Calculated properties

Calculations on Cs₂TeCl₂Br₄ in I4/mmm, #139 with r²SCAN yield a volume of the unit cell (18 atoms) of 648.7 Å³ and a volume per atom of 36.04 Å³. With AM05, we obtain for Ta2W3Mo4 in P-3m1 a volume of the unit cell (Z = 1) of 141.7 Å³ and a volume per atom of 15.74 Å³.